MACE-MPA-0 (machine-learned potential) run on Hf6Al2O in P-3m1 finished: lowest optical phonon at the zone centre (negative if imaginary) = 53.09 cm⁻¹
MACE-MPA-0+D3(BJ) (machine-learned potential) run on IrLiCs2O6 in #225 finished: lowest optical phonon at the zone centre (negative if imaginary) = 20.05 cm⁻¹